Simulation summary

- rhombohedral CdPb$_{3}$STe$_{3}$ (R3m, #160): r²SCAN0 V/N 30.6 A^3/atom
- orthorhombic ordered In$_{0.25}$Ga$_{0.75}$As$_{0.25}$Sb$_{0.75}$ (Amm2, #38): DFT-r2SCAN formation energy from the elements -0.26 eV/atom
- CrAl3 (I4/mmm): r²SCAN-L (remark: not the ground state) density of electronic states g(E) within roughly 0.2 eV on either side of the Fermi level 0.355 states/eV per atom, spin polarization ratio near the Fermi energy -0.98 %, maximum spin magnetic moment on a single atom 2.513 Bohr magnetons
- rhombohedral Li$_{3}$Pu$_{3}$S$_{8}$Ta (R-3m, #166): DFT-r2SCAN 6d-projected electron count per Pu site in the occupied bands 2.0, 5f-projected electron count per Pu site in the occupied bands 5.4, occupied Pu 5f band centre relative to E$_{F}$ -1.20 eV, 5d-projected electron count per Ta site in the occupied bands 3.5, 3p-projected electron count per S site in the occupied bands 4.6, occupied S 3p band centre relative to E$_{F}$ -3.89 eV